Simulation summary

Within PET-OMat-S (machine-learned potential), Cs<sub>2</sub>Li<sub>2</sub>SSe (P4mm, #99) is found to have a unit-cell volume of 170.8 Å³ and a number of formula units Z of 1.